r²SCAN gives TmTl₃ [#221] a superconducting gap Δ neglecting 4f magnetic moments of 0.24 meV, a relative variation of the superconducting energy gap with 4f local moments excluded of 18 %, a superconducting penetration depth λL (4f moments omitted) of 37 nm, a ξ (no 4f moments) of 520 nm, a phonon-enhanced Sommerfeld coefficient of 7.5 mJ/(K² mol of formula units) and an electronic density of states N(EF) for both spin directions of 0.48 per eV per atom.